Crystal; Space group; Functional; Total DOS at the Fermi energy [per eV per atom]
BaMg2Sn; P4/nmm; r2SCAN; 0.16